compound	space group	functional	remark	E$_f$ [eV/atom]
Pb$_4$Mg$_2$S$_3$Se$_3$	Cm	vdW-DF-cx	doubtful: it includes the strain energy of another functional's geometry	-0.84